Computed values

DFT (r2SCAN) predicts that a (130) slab of orthorhombic Hf3Zn11 (Immm) has a specific surface energy of 1.53 J/m^2.